{"compound": "Hf2CoGa3", "space_group": "Cm", "method": "DFT-r2SCAN", "magnetic moment [μB per formula unit]": 0.00}
{"compound": "Hf2TiSb", "space_group": "I-4, #82", "method": "DFT-r2SCAN", "magnetic moment per formula unit [μB]": 0.00}
{"compound": "C4H12Cl2CoN20", "space_group": "P4nc, #104", "method": "DD-RSH-CAM", "remark": "other calculations of this phase find no net moment", "total spin moment [μB per formula unit]": 1.00}
{"compound": "TiNiZn2", "space_group": "F-43m, #216", "method": "DFT-r2SCAN", "magnetic moment [μB per formula unit]": 0.00}
{"compound": "Sc6SnSe4", "space_group": "Cmcm", "method": "DFT-r2SCAN", "M_tot [μB per formula unit]": 0.00}
{"compound": "europium oxyhydroxide (EuO(OH))", "space_group": "Pmn21, #31", "method": "DFT-r2SCAN", "magnetic moment per formula unit [μB]": 6.0}
{"compound": "MoSe11F72", "space_group": "P-3", "method": "optB86b-vdW", "total spin moment per formula unit [μB]": 0.00}
{"compound": "Ba2SrFe2O6", "space_group": "I4/mmm, #139", "method": "r²SCAN+U", "net magnetic moment [μB/formula unit]": 0.00}
{"compound": "MgIr3O8", "space_group": "Cmmm, #65", "method": "DFT-r2SCAN", "M_tot per f.u. [Bohr magnetons]": 0.00}
{"compound": "strontium oxide (SrO)", "space_group": "Imm2, #44", "method": "DFT-r2SCAN", "remark": "the magnetic order is undecided", "magnetic moment [μB per formula unit]": 0.0}
{"compound": "Na8VO6", "space_group": "P1, #1", "method": "PBE+U", "remark": "another spin order may be lower", "total magnetic moment [μB per formula unit]": 1.01}
{"compound": "ilmenite-type ZnSiO3", "space_group": "R-3", "method": "DFT-r2SCAN", "total magnetic moment per formula unit [μB]": 0.00}
{"compound": "Ru2FeSn", "space_group": "Fm-3m, #225", "method": "DFT-PBE", "magnetic moment per formula unit [μB]": 4.15}
{"compound": "KAu(IO3)4", "space_group": "P-1, #2", "method": "DFT-r2SCAN", "net magnetic moment [μB per formula unit]": 0.00}
{"compound": "MnScN", "space_group": "P4/mmm", "method": "DFT-r2SCAN", "remark": "the magnetic order is undecided", "total spin moment [μB per formula unit]": 0.7}
{"compound": "Zr12Mn5Bi", "space_group": "Immm, #71", "method": "DFT-PBE", "total spin moment [μB/formula unit]": 0.32}